First-principles data

* V6PtGa [Pm-3], (110) surface, ending in half a plane of V over 2 V and PtGa: r2SCAN meta-GGA E_vac − EF 4.02 eV
* monoclinic Cl6Fe2I [C2/c]: r²SCAN+U+rVV10 mean Bader charge on iron atoms 1.59 e, mean Bader charge on iodine atoms 0.05 e, mean Bader charge on chlorine atoms -0.54 e